Calculated properties

Cl₁₀CrNi₄ in No. 58 was studied in r2SCAN+U+rVV10, where its total magnetic moment equals 0.00 μB per formula unit.
Within r2SCAN, GaVZn₂ in No. 123 is found to have a total spin moment per formula unit of 0.00 μB.
Within r2SCAN, Ti7Ta5Pd16 in P4/mmm is found to have a total spin moment of 0.00 μB/formula unit.
Within r2SCAN, PbSn3 in P-6m2 is found to have a total spin moment per formula unit of 0.00 μB.
BaBi₂Mn₂ in No. 139 was studied in r2SCAN, where its net moment per formula unit equals 0.00 μB.
Within AM05, rutile VO2 in P42/mnm is found to have a magnetic moment of 0.99 μB per formula unit.
Within r2SCAN+rVV10, BeFNO₃ in No. 19 is found to have a total spin moment of 0.00 μB per formula unit.
Within r2SCAN+rVV10, Ag₂HgSSnTe₃ in No. 8 is found to have a magnetic moment of 0.00 μB/formula unit.